Within hybrid DFT (HSE06), GdEu3O4Cl4 in Pmm2, no. 25 is found to have a calculated Eg of 2.6 eV.
HgBa2Ge in Fm-3m, no. 225 was studied in hybrid DFT (HSE06), where its calculated Eg equals 0.0 eV.
Within hybrid DFT (HSE06), Ba4Cu2O7 in P21/c is found to have a calculated Eg of 2.2 eV.
C30H18 in C2/c, no. 15 (at 6 GPa) was studied in HSE06+D3, where its calculated Eg equals 1.4 eV.